First-principles data

| Formula | Space group | Case | Method | Result |
|---|---|---|---|---|
| CrVS<sub>3</sub> | P2<sub>1</sub>/m, no. 11 | - | DFT-r2SCAN | formation energy relative to the convex hull 11 meV atom⁻¹; cohesive energy 4.53 eV atom⁻¹; ρ 3.79 g/cc |
| Zr<sub>3</sub>ZnPtNiAl<sub>3</sub> | P-6, no. 174 | - | DFT-PBEsol | B<sub>0</sub> 143 GPa |
| ordered Ga<sub>0.4</sub>Al<sub>0.6</sub>As<sub>0.6</sub>Sb<sub>0.4</sub> | Imm2, no. 44 | +3% biaxial strain in the (001) plane | DFT-HSE06 | minimum optical phonon frequency ω<sub>min</sub> at the Γ point (imaginary modes negative) 57.68 cm^-1 |
| BaHfAs<sub>2</sub>O<sub>8</sub> | P-3, no. 147 | Bi<sub>As</sub>, 1 in 6 | DFT-HSE06 | theoretical E<sub>LUMO</sub> − E<sub>HOMO</sub> 3.573 eV |